## In$_4$Zn$_3$MgBa$_2$ in P$\bar{4}$m2
DFT-r2SCAN results
σ$_{abs}$/V for a small spherical nanoparticle in water at λ = 400–700 nm: 16 μm²/μm³
σ$_{abs}$/V for a small spherical nanoparticle in water at λ = 700–1350 nm: 7.1 μm²/μm³

## GaYSi in Imma
DFT-r2SCAN results
ρλ along the worst axis: 42.5 ×10⁻¹⁶ Ω m²

## PtRhMnMg in F$\bar{4}$3m, (110) facet, 8.6 Å slab
DFT-PBEsol results
surface energy σ: 1.8 J/m2

## C$_{10}$H$_8$Cl$_2$MnN$_2$ in Pban
r2SCAN+rVV10 results
hole density-of-states effective mass: 10 m0
N$_v$ at room temperature: 7.9e+20 cm⁻³
energy offset ΔE to the next same-spin valence band: 0.00 eV

## CuIn5 in I4/mcm
DFT-r2SCAN results
CIE L*: 94
CIE a*: 0.00
colour coordinate b*: 0.00
CIE 1976 a,b chroma: 0.00

## glassy Mo–Cu–Al (42 at.% Mo, 36 at.% Cu and 22 at.% Al)
DFT-r2SCAN results
remark: a learned potential made the glass; the alloy has partly unmixed
ρ$_{KG}$(300 K): 165 μΩ·cm

## Sn$_3$Pd$_2$RuMg$_3$ in P$\bar{6}$2m, 99Ru Mössbauer effect
DFT-r2SCAN results
isomeric shift of ruthenium referred to Ru metal: -0.57 mm/s
eQV_zz(Ru): 0.83 mm/s
EFG V$_{zz}$ (Ru): 10.7 ×10²¹ V/m²
(V$_{xx}$ − V$_{yy}$)/V$_{zz}$ at the Ru site: 0.00

## ZnGaON in Pca21, (010) surface
DFT-r2SCAN results
surface energy σ: 1.1 J/m2

## KSnAs in P63mc
r2SCAN+rVV10 results
EFG V$_{zz}$ (As): -7.85 ×10²¹ V/m²
(V$_{xx}$ − V$_{yy}$)/V$_{zz}$ at the As site: 0.00
As quadrupolar coupling constant C$_Q$ (absolute value): 59.1 MHz
maximum arsenic nuclear quadrupole resonance (NQR) frequency: 29.5 MHz

## ordered ScTe$_{0.5}$Se$_{0.5}$ in R3m
DFT-r2SCAN results
shortest Sc–Se bond length: 2.68 angstrom
shortest Sc–Te bond length: 2.95 angstrom

## spinel Mn$_3$NiLi$_2$O$_8$
DFT-HSE06 results
calculated minimum vertical gap between the valence and conduction bands: 3.56 eV

## SrS$_2$C$_2$N$_2$ in C2/c
DFT-r2SCAN results
average Sr Bader charge: 1.65 e
average C Bader charge: 0.54 e
average N Bader charge: -1.49 e
average S Bader charge: 0.12 e